Simulation summary

Q: What does DFT (LDA) give for ZrGeO4 (zirconium germanate) (No. 166)?
A: The unit-cell volume (hexagonal axes) is 176.4 Å³ and the number of formula units Z is 3.

Q: What does PET-OMAD-S (machine-learned potential) give for Nb2Si (No. 189)?
A: The volume of the conventional unit cell (Z = 3) is 145.7 Å³ and the volume per atom is 16.19 Å³.